r2SCAN meta-GGA run on trigonal Cs2Zr9Ru12Al5Sb2 (P3m1) finished: unit cell volume = 649.8 Å³, number of atoms in the cell = 30